Computed values

DFT (r2SCAN) run on tetragonal CaRu₂Zn₂C [P4/mmm] finished: calcium 3d density of states at the Fermi energy per eV per calcium atom = 0.26, ruthenium 4d density of states at the Fermi energy per eV per ruthenium atom = 0.87, zinc 3d density of states at the Fermi energy per eV per zinc atom = 0.013, carbon 2p density of states at the Fermi energy per eV per carbon atom = 0.13
DFT (r2SCAN) run on La6Co2Au [Immm] finished: lanthanum 5d density of states at the Fermi energy per eV per lanthanum atom = 0.82, lanthanum 4f density of states at the Fermi energy per eV per lanthanum atom = 0.081, cobalt 3d density of states at the Fermi energy per eV per cobalt atom = 0.44, gold 5d density of states at the Fermi energy per eV per gold atom = 0.070
DFT (r2SCAN) run on orthorhombic La₄PtCu₃ [Pmm2] finished: lanthanum 5d density of states at the Fermi energy per eV per lanthanum atom = 1.14, lanthanum 4f density of states at the Fermi energy per eV per lanthanum atom = 0.11, platinum 5d density of states at the Fermi energy per eV per platinum atom = 0.15, copper 3d density of states at the Fermi energy per eV per copper atom = 0.075
r2SCAN+rVV10 run on orthorhombic CsCe₂Se₆ [Immm] finished: cerium 5d density of states at the Fermi energy per eV per cerium atom = 0.037, cerium 4f density of states at the Fermi energy per eV per cerium atom = 2.48, selenium 4p density of states at the Fermi energy per eV per selenium atom = 0.017
DFT (r2SCAN) run on Ti2VPdN [P4/mmm] finished: titanium 3d density of states at the Fermi energy per eV per titanium atom = 0.49, vanadium 3d density of states at the Fermi energy per eV per vanadium atom = 0.26, palladium 4d density of states at the Fermi energy per eV per palladium atom = 0.15, nitrogen 2p density of states at the Fermi energy per eV per nitrogen atom = 0.013
DFT (r2SCAN) run on tetragonal Ni₃InTe₂ [I4/mmm] finished: nickel 3d density of states at the Fermi energy per eV per nickel atom = 0.52, indium 5s density of states at the Fermi energy per eV per indium atom = 0.096, indium 5p density of states at the Fermi energy per eV per indium atom = 0.23, tellurium 5s density of states at the Fermi energy per eV per tellurium atom = 0.030, tellurium 5p density of states at the Fermi energy per eV per tellurium atom = 0.35
DFT (r2SCAN) run on orthorhombic LaPt₃Ge [Cmcm] finished: lanthanum 5d density of states at the Fermi energy per eV per lanthanum atom = 0.53, lanthanum 4f density of states at the Fermi energy per eV per lanthanum atom = 0.070, platinum 5d density of states at the Fermi energy per eV per platinum atom = 0.27, germanium 4s density of states at the Fermi energy per eV per germanium atom = 0.066, germanium 4p density of states at the Fermi energy per eV per germanium atom = 0.40
DFT (r2SCAN) run on CaMgAuGa [C2/m] finished: calcium 3d density of states at the Fermi energy per eV per calcium atom = 0.41, gold 5d density of states at the Fermi energy per eV per gold atom = 0.060, gallium 4s density of states at the Fermi energy per eV per gallium atom = 0.040, gallium 4p density of states at the Fermi energy per eV per gallium atom = 0.48
DFT (r2SCAN) run on rhombohedral Zr₃NbV₈ [R3m] finished: zirconium 4d density of states at the Fermi energy per eV per zirconium atom = 1.33, niobium 4d density of states at the Fermi energy per eV per niobium atom = 1.04, vanadium 3d density of states at the Fermi energy per eV per vanadium atom = 1.27
DFT (r2SCAN) run on tetragonal BaLaIn₂ [P4/mmm] finished: barium 5d density of states at the Fermi energy per eV per barium atom = 0.49, lanthanum 5d density of states at the Fermi energy per eV per lanthanum atom = 0.59, lanthanum 4f density of states at the Fermi energy per eV per lanthanum atom = 0.065, indium 5s density of states at the Fermi energy per eV per indium atom = 0.043, indium 5p density of states at the Fermi energy per eV per indium atom = 0.41
DFT (r2SCAN) run on orthorhombic SmIrGe₂ [Immm] finished: samarium 5d density of states at the Fermi energy per eV per samarium atom = 0.41, iridium 5d density of states at the Fermi energy per eV per iridium atom = 0.32, germanium 4s density of states at the Fermi energy per eV per germanium atom = 0.022, germanium 4p density of states at the Fermi energy per eV per germanium atom = 0.20
r2SCAN+rVV10 run on orthorhombic Y₅AlBi₂ [Pnma] finished: yttrium 4d density of states at the Fermi energy per eV per yttrium atom = 0.63, aluminum 3p density of states at the Fermi energy per eV per aluminum atom = 0.20, bismuth 6s density of states at the Fermi energy per eV per bismuth atom = 0.004, bismuth 6p density of states at the Fermi energy per eV per bismuth atom = 0.047